{"formula": "hexagonal ScGaO₃", "sg": "P6₃cm", "xc": "r2SCAN", "unit-cell volume [Å³]": 326.1, "number of atoms in the cell": 30}
{"formula": "orthorhombic YHf₃N₄", "sg": "Cmmm", "xc": "r2SCAN", "cell volume (16 atoms) [Å³]": 195.2}
{"formula": "tetragonal AlAsO₄ (aluminium arsenate)", "sg": "I4̄", "xc": "PBEsol", "unit cell volume [Å³]": 197.5, "number of formula units Z": 2}
{"formula": "orthorhombic CsKMg₂F₆", "sg": "Cmcm", "xc": "r2SCAN+rVV10", "conventional cell volume [Å³]": 564.8, "number of formula units Z": 4}
{"formula": "NaI3O8", "sg": "P-4", "xc": "r2SCAN", "cell volume V (24 atoms) [Å³]": 383.0}
{"formula": "rhombohedral Cd₃ZnS₃Se", "sg": "R3m", "xc": "Stillinger-Weber (force field)", "cell volume (hexagonal axes) [Å³]": 582.1, "number of atoms in the cell": 24}
{"formula": "tetragonal Fe (iron)", "sg": "I4/mmm", "xc": "PET-OMat-S (machine-learned potential)", "remark": "doubtful", "cell volume [Å³]": 20.66, "number of atoms in the cell": 2}
{"formula": "AuInTeSe", "sg": "P4mm", "xc": "TPSS", "volume of the conventional unit cell [Å³]": 198.1, "number of atoms in the cell": 8}
{"formula": "tetragonal La₂Ag₄ZnAl₃", "sg": "P4̄m2", "xc": "r2SCAN", "cell volume (10 atoms) [Å³]": 213.2, "volume per atom [Å³]": 21.32}
{"formula": "tetragonal AlGaSnBi₂", "sg": "P4₂/mmc", "xc": "PBEsol", "unit cell volume [Å³]": 254.5, "number of atoms in the cell": 10}
{"formula": "Zn2SiO4-III", "sg": "Pnma", "xc": "PBEsol", "cell volume V (28 atoms) [Å³]": 346.9}
{"formula": "rhombohedral LiBaLaTeO₆", "sg": "R3", "xc": "r2SCAN+rVV10", "unit cell volume (hexagonal axes) [Å³]": 386.1, "number of formula units Z": 3, "volume per atom [Å³]": 12.87}
{"formula": "monoclinic CuSbCl₄", "sg": "P2/m", "xc": "vdW-DF2", "cell volume V (6 atoms) [Å³]": 155.8}
{"formula": "Ca2HfPbO6", "sg": "P21/c", "xc": "MACE-MPA-0 (machine-learned potential)", "volume of the unit cell [Å³]": 270.1, "number of atoms in the cell": 20, "volume per atom [Å³]": 13.51}
{"formula": "CsCrBi2Sb", "sg": "Pm", "xc": "r2SCAN", "unit cell volume (Z = 3) [Å³]": 570.1, "volume per atom [Å³]": 38.01}
{"formula": "TaNbW4Mo2", "sg": "P-4m2", "xc": "PBEsol", "unit-cell volume [Å³]": 127.7, "number of formula units Z": 1}
{"formula": "rhombohedral Cr₃N₂", "sg": "R3̄m", "xc": "PBEsol", "unit-cell volume (hexagonal axes, Z = 3) [Å³]": 128.7}
{"formula": "orthorhombic Ti₂Rh₄SiGe", "sg": "Cmmm", "xc": "r2SCAN", "volume of the conventional unit cell [Å³]": 221.4, "number of formula units Z": 2}
{"formula": "monoclinic MgZnCd₂S₃Se", "sg": "Cm", "xc": "BEEF-vdW", "cell volume V [Å³]": 400.3, "number of formula units Z": 2}
{"formula": "tetragonal Pt₂AgGa", "sg": "I4/mmm", "xc": "WC", "unit cell volume [Å³]": 122.3, "number of formula units Z": 2}
{"formula": "tetragonal CaAgGa₂Ge", "sg": "I4mm", "xc": "MACE-MPA-0 (machine-learned potential)", "volume of the unit cell [Å³]": 207.8, "number of formula units Z": 2}
{"formula": "orthorhombic MgIn₂CuAl₃Ge₂", "sg": "Amm2", "xc": "PBEsol", "cell volume [Å³]": 332.5, "number of formula units Z": 2, "volume per atom [Å³]": 18.47}
{"formula": "Rb3Gd(BO3)2", "sg": "P-3m1", "xc": "r2SCAN", "unit cell volume (Z = 1) [Å³]": 196.6}
{"formula": "trigonal Hg₅ZnSTe₅", "sg": "P3m1", "xc": "r2SCAN-L", "unit cell volume (Z = 1) [Å³]": 400.9}
{"formula": "MoTc2Ga", "sg": "P42/mmc", "xc": "r2SCAN", "unit cell volume [Å³]": 115.5, "number of atoms in the cell": 8}
{"formula": "BeGeP2", "sg": "I-42d", "xc": "r2SCAN", "volume of the conventional unit cell [Å³]": 280.2, "number of formula units Z": 4, "volume per atom [Å³]": 17.51}
{"formula": "tetragonal KGaTe₂", "sg": "I4̄2d", "xc": "r2SCAN", "unit-cell volume (Z = 4) [Å³]": 582.5, "volume per atom [Å³]": 36.41}
{"formula": "orthorhombic Na₂RhH₅", "sg": "Fmm2", "xc": "r2SCAN", "conventional cell volume (Z = 4) [Å³]": 381.4}
{"formula": "MgZn2S3", "sg": "P3m1", "xc": "AM05", "conventional cell volume (Z = 2) [Å³]": 245.5}
{"formula": "cubic Na₂Pt", "sg": "Fm3̄m", "xc": "MACE-MPA-0+D3(BJ) (machine-learned potential)", "unit cell volume [Å³]": 297.9, "number of atoms in the cell": 12}
{"formula": "cubic Ti₂CoCu₃Al₂", "sg": "Pn3̄m", "xc": "PBE", "unit cell volume [Å³]": 214.6, "number of formula units Z": 2, "volume per atom [Å³]": 13.41}
{"formula": "triclinic TiTaC", "sg": "P1̄", "xc": "PBEsol", "unit cell volume (6 atoms) [Å³]": 79.26}